First-principles data

ordered Cd0.25Zn0.75Se (Amm2, orthorhombic), substitutional In impurity at the Cd site (In_Cd); r2SCAN+rVV10 with HSE06 band edges; transition level ε(+/0) measured down from the CBM 0.02 eV
Y2(CN2)3 (R-3c), interstitial Cu; r2SCAN with HSE06 band edges (remark: further charges may be stable); transition level ε(2+/+) measured down from the CBM 4.92 eV; transition level ε(+/−) measured from the VBM 3.76 eV; transition level ε(+/−) measured down from the CBM 1.47 eV
CuNb13O33 (copper niobium oxide) (C2/m, monoclinic), Cu on the Nb site (Cu_Nb), site 4i at 0.14 0 0.97; r2SCAN with HSE06 band edges (remark: further charges may be stable; By its imaginary polar vibration the perfect crystal would distort at 0 K, and these numbers are for the undistorted form); transition level ε(2−/3−) measured down from the CBM 1.67 eV; transition level ε(3−/4−) measured from the VBM 1.95 eV; transition level ε(3−/4−) measured down from the CBM 0.03 eV
Ag2CdSnS4 (silver cadmium tin sulfide) (I-42m, tetragonal), substitutional vanadium impurity at the Sn site; DD-RSH-CAM; transition level ε(0/−) measured down from the CBM 1.06 eV
calcium tin oxide (R-3, rhombohedral), substitutional Li impurity at the Ca site (Li_Ca); DD-RSH-CAM (remark: further charges may be stable); transition level ε(+/0) measured down from the CBM 4.81 eV; transition level ε(0/−) measured from the VBM 2.21 eV; transition level ε(0/−) measured down from the CBM 4.11 eV
cubic barium tin oxide, Sn self-interstitial (Sn_i); r2SCAN with HSE06 band edges (remark: further charges may be stable); transition level ε(+/0) measured down from the CBM 0.01 eV
SrWON2 (P1, triclinic), Sr monovacancy (V_Sr), site 1a at 0.49 0.53 0.48; r2SCAN with HSE06 band edges; transition level ε(4+/2+) measured down from the CBM 0.79 eV
Hg2GeO4 (Fddd, orthorhombic), substitutional F impurity at the O site (F_O); r2SCAN+rVV10 with HSE06 band edges; transition level ε(+/0) measured down from the CBM 0.04 eV
monoclinic Sr2CaWO6, Ca monovacancy (V_Ca); HSE06; transition level ε(4+/+) measured down from the CBM 3.24 eV
Sc3Ga5O12 (scandium gallium oxide) (Ia-3d, cubic), Ga on the Sc site (Ga_Sc); r2SCAN with HSE06 band edges; transition level ε(4+/2+) measured down from the CBM 5.10 eV; transition level ε(+/0) measured from the VBM 1.07 eV; transition level ε(+/0) measured down from the CBM 4.37 eV; transition level ε(0/2−) measured from the VBM 4.49 eV; transition level ε(0/2−) measured down from the CBM 0.96 eV